First-principles data

r2SCAN+U and HSE06 predicts that K2NiF4-type Rb2NiF4 has a high-frequency dielectric constant of 2.20, an ionic dielectric constant of 3.34, an optical index n of 1.48, a birefringence Δn of 0.013, a R (below Eg) of 0.038 and an electronic polarizability of 7.83 Å³ per formula unit.

DFT (r2SCAN) gives TiW3 (space group Fm-3m) a room-temperature resistivity of 7.6 micro-ohm cm.

r2SCAN with HSE06 band edges predicts that Li on Mg's site in MgBeO2 (space group Pna21) (in the growth that favours it most) (remark: further charges may be stable) has a formation energy in the +1 charge state with the Fermi level at the valence band maximum of 1.50 eV, a formation energy in the 0 charge state with the Fermi level at the valence band maximum of 0.69 eV and a formation energy in the -1 charge state with the Fermi level at the valence band maximum of 2.54 eV.

DFT (r2SCAN) predicts that a neutral Tl vacancy in Sr4PdTl3 (space group P4/mmm) (site 2h at 0.5 0.5 0.24, Tl-rich) has an unrelaxed defect formation energy of 0.97 eV and a variation of the total magnetic moment of 1.7 μB.